DFT results

| compound | symmetry | functional | result |
|---|---|---|---|
| monoclinic W$_3$CaO$_9$ | P2$_1$/m | r2SCAN+U | unit cell volume (26 atoms) 325.5 Å³ |
| zinc-blende ZnS | F-43m | GGA-PBEsol | unit cell volume 153.8 Å³; number of formula units Z 4; volume per atom 19.22 Å³ |
| SO3 | Ama2 | r2SCAN+rVV10 | unit cell volume (16 atoms) 201.0 Å³ |
| monoclinic Bi$_4$Se$_3$SI$_4$ | Pm | r2SCAN meta-GGA | conventional cell volume 414.6 Å³; number of formula units Z 1 |
| trigonal CrWSi$_4$C$_6$ | P3m1 | SevenNet-l3i5 (machine-learned potential) | cell volume V (Z = 1) 131.8 Å³ |
| rhombohedral NbSiC$_2$ | R3m | GGA-PBEsol | volume of the unit cell (hexagonal axes) 145.8 Å³; number of formula units Z 3 |
| cubic WO$_3$ (tungsten trioxide) | Pm-3m | revTPSS | conventional cell volume (4 atoms) 56.07 Å³ |
| tetragonal Au$_3$BaGe | I4mm | r2SCAN meta-GGA | conventional cell volume (Z = 2) 234.7 Å³ |
| hexagonal YN (yttrium nitride) | P6$_3$/mmc | r2SCAN meta-GGA | unit-cell volume (4 atoms) 68.59 Å³ |
| tetragonal ordered GaP$_{0.2}$As$_{0.8}$ | I-4 | GGA-PBE | unit cell volume (20 atoms) 462.4 Å³ |
| AlGaNP | P1 | DFT-LDA | unit cell volume (12 atoms) 178.8 Å³ |
| monoclinic Cr$_3$Al$_5$Mn$_4$O$_{16}$ | Pm | r2SCAN+U | unit cell volume 286.2 Å³; number of atoms in the cell 28; volume per atom 10.22 Å³ |
| monoclinic SrBa$_3$Ge$_2$Se$_8$ | Pm | DFT-LDA | volume of the unit cell 397.8 Å³; number of atoms in the cell 14; volume per atom 28.41 Å³ |
| hexagonal Pd$_3$Th$_2$BaP$_3$ | P-6m2 | r2SCAN meta-GGA | cell volume 195.4 Å³; number of atoms in the cell 9; volume per atom 21.71 Å³ |
| tetragonal Mo$_3$Mg | P4/nmm | r2SCAN meta-GGA | cell volume V 134.6 Å³; number of formula units Z 2 |
| cubic W$_2$VNb | Fm-3m | rev-vdW-DF2 | cell volume (16 atoms) 249.8 Å³; volume per atom 15.61 Å³ |
| tetragonal AgBiI$_4$ (silver bismuth tetraiodide) | P4$_1$22 | r2SCAN+rVV10 | conventional cell volume 909.4 Å³; number of atoms in the cell 24 |
| hexagonal Zn$_{15}$Hg | P-6m2 | r2SCAN+rVV10 | unit cell volume 237.4 Å³; number of formula units Z 1 |
| tetragonal Cr$_4$WTa$_5$ | P4/mmm | r2SCAN meta-GGA | cell volume V (10 atoms) 151.2 Å³ |
| orthorhombic Al$_3$Zn$_2$LiNi$_3$Sc$_3$ | Imm2 | r2SCAN+rVV10 | volume of the conventional unit cell (24 atoms) 346.3 Å³ |
| WTaGe2Si2 | P4mm | GGA-PBE | volume of the conventional unit cell 90.32 Å³; number of formula units Z 1 |
| tetragonal In$_2$CuNiLa | P4/nmm | r2SCAN meta-GGA | unit-cell volume (Z = 2) 210.3 Å³ |
| y-yttrium disilicate | - | GGA-PBEsol | unit cell volume 280.3 Å³; number of formula units Z 2 |
| ScGaN2 | P4/mmm | GGA-PBEsol | cell volume 41.71 Å³; number of formula units Z 1 |
| monoclinic Sr$_2$GeO$_4$ (strontium orthogermanate) | P2$_1$/c | HSE06 hybrid DFT | volume of the conventional unit cell 420.4 Å³; number of formula units Z 4 |
| hexagonal SnSeTe | P6$_3$mc | DFT-LDA | unit cell volume 159.8 Å³; number of atoms in the cell 6 |
| rhombohedral ReSSe | R3m | PBE+D3(BJ) | unit cell volume (hexagonal axes, 9 atoms) 161.4 Å³ |
| Heusler InFeCo$_2$ | Fm-3m | GGA-PBEsol | unit cell volume 203.7 Å³; number of atoms in the cell 16 |
| Ru3Sn4Sb3 | Im-3m | r2SCAN+rVV10 | unit cell volume 820.0 Å³; number of formula units Z 4 |
| rhombohedral Y$_4$As$_3$ | R-3m | optB86b-vdW | volume of the conventional unit cell (hexagonal axes) 551.9 Å³; number of formula units Z 3; volume per atom 26.28 Å³ |
| Pb8Se3Te5 | P2/m | r2SCAN meta-GGA | unit cell volume 525.6 Å³; number of formula units Z 1 |
| monoclinic CuYS$_2$ | P2/m | r2SCAN meta-GGA | cell volume (8 atoms) 163.4 Å³ |